We ran r2SCAN+U on Co1 O6 Sr3 Y1 (R-3c) (T/K = 300) and found that its force from third-order IFCs as % of that from second-order IFCs at classical thermal displacements is 14, its percentage contribution of four-phonon processes to the scattering of heat-carrying phonons is 4 and its wave-like tunneling share of κL in percent is 7.
When Ag3 S2 Se2 Ta1 (Cmm2) (T/K = 300) is calculated with r2SCAN+rVV10, the force from third-order IFCs as % of that from second-order IFCs at classical thermal displacements is 21, the percentage contribution of four-phonon processes to the scattering of heat-carrying phonons is 38 and the wave-like tunneling share of κL in percent is 5.